Simulation summary

Calculations on NiCoSe4 [P21/c, no. 14] (double counting: fixed, bands: r2scan, kelvin: 600) with r²SCAN+DMFT at 600 K with a fixed double counting yield a DMFT magnetic-ion character of the band-edge states (lesser of the two edge values, 0 if there is no gap or a broad band defines it) of 0.00 % and an electronic heat capacity coefficient by DMFT of 22.8 mJ/(mol K²).
In the lab, TiSi2 (orthorhombic, Fddd) shows a standard entropy of 61.1 J/(mol K) (298 K). With r²SCAN, harmonic, we obtain for C49 titanium disilicide (TiSi2) [Cmcm, no. 63] a r2SCAN first phonon gap ω_top/ω_bottom (no gap = 1) of 1, a ZPVE (r²SCAN) of 54.8 meV atom⁻¹ and a vib. entropy (298 K, r2SCAN) of 58.5 J/(mol K).
With r2SCAN, we obtain for the PtSn4 IMC a volume change vs. the unreacted elements of -4.62 %, a formation enthalpy ΔHf of -154.90 kJ/mol, an energy with respect to the most stable combination of other phases of -3.75 kJ/mol, a Young's modulus of 93.900 GPa, a B0 of 70.3 GPa and a rigidity modulus of 36.7 GPa.
Calculations on filled skutterudite SrRu4As12 with r2SCAN yield a distance to the convex hull of 11 meV atom⁻¹, an energy of cohesion of 4.09 eV/atom, a DOS(EF) of 0.27 per eV per atom, a bare electronic specific heat coefficient γ of 10.9 mJ/(mol K²) and a density of 7.38 g/cm³.